CsTcP in P4/nmm; r²SCAN+rVV10; m(Tc): 0.32 μB